First-principles data

With DFT (LDA), we obtain for Nb2Cu4TlKS8 (#6) (remark: doubtful: it includes the strain energy of another functional's geometry) an enthalpy of mixing ΔH_mix from the Ama2 end members KCu2NbS4 and TlCu2NbS4 of -1.506 meV/atom.
Calculations on AgCuBa2 (#38) with DFT-r2SCAN yield a DOS(E_F) of 0.75 per eV per atom.
Calculations on YInSn2 (P4/mmm) with DFT-r2SCAN yield a real part of the dielectric constant at a wavelength of 633 nm of -18 and an Im(ε) at 633 nm of 23.
With r²SCAN-L, we obtain for strontium pyrovanadate (#12) a hole effective mass m_h* harmonically averaged over directions of 3.072 mₑ.
Calculations on L12 Cu3Pt with PBEsol+SOC yield a lowest ω_opt(Γ) (< 0 if imaginary) of 143.7 cm-1.
Calculations on ZnRh3Fe2 (#123) with DFT-r2SCAN yield a number of electrons in occupied 3d states per Fe atom of 6.4, an occupied Fe 3d band center relative to the Fermi level of -4.11 eV, a number of electrons in occupied 4d states per Rh atom of 8.5, an occupied Rh 4d band center relative to the Fermi level of -2.95 eV, a number of electrons in occupied 3d states per Zn atom of 10 and an occupied Zn 3d band center relative to the Fermi level of -7.23 eV.
Calculations on a Vac_N center in Ca3PN (#221) (at the chemical potential limit most favorable to the defect) with r²SCAN with HSE06 band edges (remark: further charges may be stable; The perfect crystal gains by a distortion that a defect or a carrier set off in another calculation, so it is probably unstable at 0 K, and these numbers are for the undistorted form) yield a defect formation energy at mid-gap of 0.46 eV.
With DFT-PBEsol, we obtain for NbRu7 (Cmm2) a lowest ω_opt(Γ) (< 0 if imaginary) of 127.5 cm-1, an EPC constant λ of 0.550 and a conduction-electron mean free path at room temperature of 4.529 nm.
With the study of a defect (r²SCAN+rVV10, against HSE06's band edges), we obtain for a P_i center in ordered In0.875Al0.125As (#216) a defect formation energy for a midgap Fermi level, minimized over the allowed atomic chemical potentials of 2.83 eV and an energy to form the interstitial from its elemental reservoir at a mid-gap Fermi level of 2.58 eV.
With DFT-r2SCAN, we obtain for the Pd8Co(1 0 0) surface (#139) (outermost layer 3 Pd, subsurface CoPd2) an azimuthally averaged tensile surface stress of 1.9 N/m.
Calculations on Ga2GeV12S24 (#44) with r²SCAN shifted to the HSE06 gap yield a long-wavelength refractive index of 3.33, a high-frequency relative permittivity of 11.1, a refractive index at 589 nm of 3.75, a Δn(λ → ∞) of 0.045, a refractive-index anisotropy at 589 nm of 0.493 and a photon energy at which the direct absorption coefficient reaches 1 μm⁻¹ of 1.28 eV.
With DFT-HSE06, we obtain for the (110) surface of Rb2CuBr2Cl2 (Cmce) (ending in Cl over Br, from the bulk band edges) a valence band maximum below the vacuum level of 7.16 eV.
Calculations on Fe5VTi2B2 (#127) with DFT-r2SCAN yield a N_3d(E_F) of Ti in states/(eV·Ti atom) of 0.17, a N_3d(E_F) of V in states/(eV·V atom) of 0.17, a N_3d(E_F) of Fe in states/(eV·Fe atom) of 0.60 and a N_2p(E_F) of B in states/(eV·B atom) of 0.063.
With DFT-r2SCAN, we obtain for Ni2CeSi2 (#139) an imaginary part of the interband dielectric function at 3 eV of 11 and an imaginary part of the interband dielectric function at 5 eV of 8.5.
Calculations on Au6Mg5Ca (#10) with DFT-r2SCAN yield a V_zz(Ca) of 0.65 ×10²¹ V/m², an electric field gradient asymmetry η at the calcium nucleus of 0.60, a magnitude of the Ca quadrupole coupling constant of 0.638 MHz and a highest nuclear quadrupole resonance frequency of calcium of 0.132 MHz.
Calculations on the Ta2Mg3O8(0 0 1) surface (#15) (outermost layer half a plane of Mg, subsurface 2 O, from the bulk band edges) with DFT-r2SCAN yield a surface electron affinity (EA) of 2.51 eV.
With DFT-HSE06, we obtain for an Os_Si center in O-Si glass (33.3 at.% Si, balance O) (arithmetic mean over sites) (remark: this method missed its lab check; a learned potential made the glass; HSE06 spreads holes too much in silica) an E_t − E_V, vertical transition 0 → -1 of 6.02 eV, a vertical (Franck–Condon) 0 → -1 transition level below the CBM of 1.47 eV, an E_t − E_V, vertical transition -1 → 0 of 3.21 eV, a vertical (Franck–Condon) -1 → 0 transition level below the CBM of 4.28 eV, an E_t − E_V, vertical transition -2 → -1 of 5.20 eV and a vertical (Franck–Condon) -2 → -1 transition level below the CBM of 2.30 eV.
With r²SCAN+rVV10, we obtain for MnRbP (#129) an enthalpy of formation of -0.66 eV atom⁻¹.
Calculations on Ir2Sr13 (#2) with DFT-r2SCAN yield a cell volume per atom of 49.0 A^3/atom.
Calculations on the (010) surface of Ba2TiOF6 (Cc) (ending in F over BaF) with DFT-r2SCAN yield a surface energy per unit area of 0.48 J/m^2.
Calculations on Mn2NiPt8 (C2/m) with DFT-r2SCAN yield a magnitude of the Ni quadrupole coupling constant of 14.3 MHz and a highest nuclear quadrupole resonance frequency of nickel of 7.53 MHz.
With DFT-r2SCAN, we obtain for In2Cu9Hf (#166) a N_5d(E_F) of Hf in states/(eV·Hf atom) of 1.55, a N_3d(E_F) of Cu in states/(eV·Cu atom) of 0.15, a N_5s(E_F) of In in states/(eV·In atom) of 0.056 and a N_5p(E_F) of In in states/(eV·In atom) of 0.54.
With DFT-PBEsol, we obtain for Zr4N5 (#12) a shear modulus μ of 124 GPa and an E of 312 GPa.
With DFT-r2SCAN, we obtain for Ni2PdSn4 (R-3m) an imaginary part of the interband dielectric function at 3 eV of 14 and an imaginary part of the interband dielectric function at 5 eV of 7.8.